Simulation summary

SnI4 (P-43m) was studied in PET-OMAD-S+D3(BJ) (machine-learned potential), where its cell volume (5 atoms) equals 191.5 Å³.
Within SevenNet-l3i5+D3(BJ) (machine-learned potential), Ta2Ba3O8 (R-3m) is found to have a cell volume (hexagonal axes) of 692.4 Å³ and a number of formula units Z of 3.